Formula; Symmetry; System; Method; Remark; Result
monoclinic Cs2O8S2; No. 14; holes; r2SCAN + SOC; The holes are so heavy that they may hop rather than move in bands, which the calculation assumes; "maximum S²σ/τ at 300 K 1.4 ×10¹⁰ W/(m K² s); maximum S²σ/τ at 600 K 1.6 ×10¹⁰ W/(m K² s); maximum S²σ/τ at 900 K 1.7 ×10¹⁰ W/(m K² s)"
cubic Cl6Rb2Sn; No. 225; n-type carriers; r2SCAN + SOC; -; "maximum S²σ/τ at 300 K 2.8 ×10¹⁰ W/(m K² s); maximum S²σ/τ at 600 K 7.6 ×10¹⁰ W/(m K² s); maximum S²σ/τ at 900 K 13 ×10¹⁰ W/(m K² s)"
monoclinic As4Ba2CaIn2; No. 12; n-type carriers; r2SCAN + SOC; The undoped crystal's own electrons and holes change the coefficient by 10 μV/K or more up to 10¹⁸ per cm³ at 600 K and up to 10¹⁹ at 900 K, and the second set's often at heavier doping and lower temperature too. Those values hang on the gap, and on giving electrons and holes the same relaxation time. r2SCAN usually makes a gap too narrow. HSE06 gives these bands a gap of 0.76 eV; "maximum S²σ/τ at 300 K 6.9 ×10¹⁰ W/(m K² s); maximum S²σ/τ at 600 K 19 ×10¹⁰ W/(m K² s); maximum S²σ/τ at 900 K 30 ×10¹⁰ W/(m K² s)"
tetragonal Al2PSb; No. 115; n-type carriers; r2SCAN + SOC; The undoped crystal's own electrons and holes change the coefficient by 10 μV/K or more up to 10¹⁸ per cm³ at 900 K, and the second set's often at heavier doping and lower temperature too. Those values hang on the gap, and on giving electrons and holes the same relaxation time. r2SCAN usually makes a gap too narrow. HSE06 gives these bands a gap of 1.05 eV; "maximum S²σ/τ at 300 K 4.2 ×10¹⁰ W/(m K² s); maximum S²σ/τ at 600 K 12 ×10¹⁰ W/(m K² s); maximum S²σ/τ at 900 K 27 ×10¹⁰ W/(m K² s)"
monoclinic Ba3O6W; No. 12; n-type carriers; r2SCAN + SOC; -; "maximum S²σ/τ at 300 K 9.7 ×10¹⁰ W/(m K² s); maximum S²σ/τ at 600 K 27 ×10¹⁰ W/(m K² s); maximum S²σ/τ at 900 K 39 ×10¹⁰ W/(m K² s)"
tetragonal InTe; No. 140; holes; HSE06 + SOC; -; "maximum S²σ/τ at 300 K 3.6 ×10¹⁰ W/(m K² s); maximum S²σ/τ at 600 K 7.9 ×10¹⁰ W/(m K² s); maximum S²σ/τ at 900 K 12 ×10¹⁰ W/(m K² s)"
hexagonal C3Ca3Se; No. 187; holes; HSE06 + SOC; -; "maximum S²σ/τ at 300 K 5.9 ×10¹⁰ W/(m K² s); maximum S²σ/τ at 600 K 16 ×10¹⁰ W/(m K² s); maximum S²σ/τ at 900 K 24 ×10¹⁰ W/(m K² s)"
K5Te3; I4/m; holes; HSE06 + SOC; The holes are so heavy that they may hop rather than move in bands, which the calculation assumes; "maximum S²σ/τ at 300 K 5.1 ×10¹⁰ W/(m K² s); maximum S²σ/τ at 600 K 5.8 ×10¹⁰ W/(m K² s); maximum S²σ/τ at 900 K 6.0 ×10¹⁰ W/(m K² s)"
tetragonal Ba4Bi2O; No. 107; holes; r2SCAN + SOC; The undoped crystal's own electrons and holes change the coefficient by 10 μV/K or more up to 10¹⁸ per cm³ at 600 K and up to 10¹⁹ at 900 K, and the second set's often at heavier doping and lower temperature too. Those values hang on the gap, and on giving electrons and holes the same relaxation time. r2SCAN usually makes a gap too narrow. HSE06 gives these bands a gap of 0.49 eV; "maximum S²σ/τ at 300 K 3.3 ×10¹⁰ W/(m K² s); maximum S²σ/τ at 600 K 7.5 ×10¹⁰ W/(m K² s); maximum S²σ/τ at 900 K 11 ×10¹⁰ W/(m K² s)"
orthorhombic Bi2O5Si; No. 36; n-type carriers; HSE06 + SOC; -; "maximum S²σ/τ at 300 K 5.3 ×10¹⁰ W/(m K² s); maximum S²σ/τ at 600 K 13 ×10¹⁰ W/(m K² s); maximum S²σ/τ at 900 K 19 ×10¹⁰ W/(m K² s)"
orthorhombic K2P3; No. 69; holes; HSE06 + SOC; -; "maximum S²σ/τ at 300 K 4.3 ×10¹⁰ W/(m K² s); maximum S²σ/τ at 600 K 12 ×10¹⁰ W/(m K² s); maximum S²σ/τ at 900 K 18 ×10¹⁰ W/(m K² s)"
monoclinic BiGaIn2S6; No. 11; n-type carriers; HSE06 + SOC; -; "maximum S²σ/τ at 300 K 5.6 ×10¹⁰ W/(m K² s); maximum S²σ/τ at 600 K 11 ×10¹⁰ W/(m K² s); maximum S²σ/τ at 900 K 17 ×10¹⁰ W/(m K² s)"
marcasite-type RuTe2; Pnnm; electrons; r2SCAN + SOC; The undoped crystal's own electrons and holes change the coefficient by 10 μV/K or more up to 10¹⁹ per cm³ at 600 K and up to 10¹⁹ at 900 K, and the second set's often at heavier doping and lower temperature too. Those values, of which some even have their sign reversed, hang on the gap, and on giving electrons and holes the same relaxation time. r2SCAN usually makes a gap too narrow. HSE06 gives these bands a gap of 0.97 eV; "maximum S²σ/τ at 300 K 14 ×10¹⁰ W/(m K² s); maximum S²σ/τ at 600 K 54 ×10¹⁰ W/(m K² s); maximum S²σ/τ at 900 K 93 ×10¹⁰ W/(m K² s)"
WAlB; Cmcm; electrons; r2SCAN + SOC; The undoped crystal's own electrons and holes change the coefficient by 10 μV/K or more up to 10²¹ per cm³ at 300 K, up to 10²¹ at 600 K and up to 10²¹ at 900 K, and the second set's often at heavier doping and lower temperature too. Those values hang on the overlap, and on giving electrons and holes the same relaxation time. r2SCAN can close a real gap. HSE06 gives these bands no gap; "maximum S²σ/τ at 300 K 6.2 ×10¹⁰ W/(m K² s); maximum S²σ/τ at 600 K 14 ×10¹⁰ W/(m K² s); maximum S²σ/τ at 900 K 16 ×10¹⁰ W/(m K² s)"
CsCl-type TlI; Pm-3m; holes; HSE06 + SOC; -; "maximum S²σ/τ at 300 K 77 ×10¹⁰ W/(m K² s); maximum S²σ/τ at 600 K 130 ×10¹⁰ W/(m K² s); maximum S²σ/τ at 900 K 160 ×10¹⁰ W/(m K² s)"
AgIn3As2S2; P-4m2; electrons; r2SCAN + SOC; The undoped crystal's own electrons and holes change the coefficient by 10 μV/K or more up to 10¹⁸ per cm³ at 600 K and up to 10¹⁹ at 900 K, and the second set's often at heavier doping and lower temperature too. Those values hang on the gap, and on giving electrons and holes the same relaxation time. r2SCAN usually makes a gap too narrow; "highest power factor normalised by the relaxation time at 600 K with a Seebeck coefficient of magnitude no less than 100 microvolts per K 2.2 ×10¹⁰ W/(m K² s); highest power factor normalised by the relaxation time at 900 K with a Seebeck coefficient of magnitude no less than 100 microvolts per K 4.4 ×10¹⁰ W/(m K² s)"